Simulation summary

r²SCANh run on Ba2GeSb2P2 [I2_12_12_1] finished: cell volume (Z = 4) = 891.0 Å³
DFT-r2SCAN run on Cr4ZnGeC2 [P-6m2] finished: cell volume (8 atoms) = 96.08 Å³
SevenNet-l3i5 (machine-learned potential) run on CsPbFBr2 [P4/mmm] finished: cell volume (5 atoms) = 179.8 Å³
r²SCAN+rVV10 run on Ba2Sb2S5 [Ima2] finished: cell volume = 1072 Å³, number of atoms in the cell = 36